At the PBEsol level, FeAsF6 [R-3, no. 148] (remark: not the ground state) shows an elastic modulus C44 of 36.85 GPa, a maximum local spin moment of 4.007 μ_B, a Poisson's ratio νH in the Hill approximation of 0.002, a polycrystalline longitudinal elastic wave velocity vl of 3.705 km/s, an isotropic aggregate VS of 2.617 km/s and a Debye temperature ΘD from the average sound velocity of 350.4 K. At the HSEsol level, BaMnAs [P4/nmm, no. 129] (under 4.5 GPa pressure) (remark: doubtful: it relaxed to a cell whose proportions differ from the given one's by over 8%) shows an elastic modulus C44 of -4.77 GPa and a maximum local spin moment of 4.271 μ_B. According to PBEsol, ordered TiGa0.5Al1.5 [R-3m, no. 166] has an elastic modulus C44 of 95.87 GPa, a Poisson's ratio νH in the Hill approximation of 0.180, a polycrystalline longitudinal elastic wave velocity vl of 7.487 km/s, an isotropic aggregate VS of 4.675 km/s and a Debye temperature ΘD from the average sound velocity of 615.4 K. According to PET-OMat-S (machine-learned potential), ScPt6In [P4/mmm, no. 123] has an elastic modulus C44 of 82.28 GPa, a Poisson's ratio νH in the Hill approximation of 0.348, a polycrystalline longitudinal elastic wave velocity vl of 4.024 km/s, an isotropic aggregate VS of 1.944 km/s and a Debye temperature ΘD from the average sound velocity of 256.3 K. According to MACE-MPA-0 (machine-learned potential), SbB3N2P2 [P3m1] (remark: doubtful: it relaxed to a cell whose proportions differ from the given one's by over 8%) has an elastic modulus C44 of 7.69 GPa and a Poisson's ratio νH in the Hill approximation of 0.347. At the PET-OMat-S (machine-learned potential) level, Ca2LaCu [P4mm] shows an elastic modulus C44 of 15.05 GPa, a Poisson's ratio νH in the Hill approximation of 0.281, a polycrystalline longitudinal elastic wave velocity vl of 3.430 km/s, an isotropic aggregate VS of 1.892 km/s and a Debye temperature ΘD from the average sound velocity of 197.2 K. According to PET-OMat-S (machine-learned potential), Ta4V6PbSi [P-3m1, no. 164] has an elastic modulus C44 of 71.28 GPa, a Poisson's ratio νH in the Hill approximation of 0.330, a polycrystalline longitudinal elastic wave velocity vl of 4.913 km/s, an isotropic aggregate VS of 2.472 km/s and a Debye temperature ΘD from the average sound velocity of 329.8 K. At the MACE-MPA-0 (machine-learned potential) level, Ba2SrRuSb2O6 [P-3m1, no. 164] shows an elastic modulus C44 of 11.11 GPa, a maximum phonon frequency at Γ (simulation cell) of 420.7 cm-1, a Poisson's ratio νH in the Hill approximation of 0.389, a polycrystalline longitudinal elastic wave velocity vl of 3.699 km/s, an isotropic aggregate VS of 1.575 km/s and a Debye temperature ΘD from the average sound velocity of 204.4 K. At the MACE-MPA-0 (machine-learned potential) level, LaEr2In [P4/mmm, no. 123] shows an elastic modulus C44 of 38.16 GPa, a Poisson's ratio νH in the Hill approximation of 0.273, a polycrystalline longitudinal elastic wave velocity vl of 3.297 km/s, an isotropic aggregate VS of 1.844 km/s and a Debye temperature ΘD from the average sound velocity of 196.8 K. At the PET-MAD-S 1.6 (machine-learned potential) level, Ag4Au2TaNbS8 [P-4m2] shows an elastic modulus C44 of 8.35 GPa, a maximum phonon frequency at Γ (simulation cell) of 400.1 cm-1, an enthalpy of mixing ΔH_mix from the P-4m2 end members Ag6TaNbS8 and Au6TaNbS8 of -6.179 meV per atom, a Poisson's ratio νH in the Hill approximation of 0.281, a polycrystalline longitudinal elastic wave velocity vl of 2.862 km/s and an isotropic aggregate VS of 1.580 km/s. According to SevenNet-0 (machine-learned potential), ScPtIn2 [I4/mmm, no. 139] (remark: doubtful: it relaxed to a cell whose proportions differ from the given one's by over 8%) has an elastic modulus C44 of 12.62 GPa, a Poisson's ratio νH in the Hill approximation of 0.387, a polycrystalline longitudinal elastic wave velocity vl of 3.222 km/s, an isotropic aggregate VS of 1.382 km/s and a Debye temperature ΘD from the average sound velocity of 167.7 K. According to PET-OMAD-S (machine-learned potential), Ta3Pt4 [I4/mmm, no. 139] has an elastic modulus C44 of 120.2 GPa and a Poisson's ratio νH in the Hill approximation of 0.366.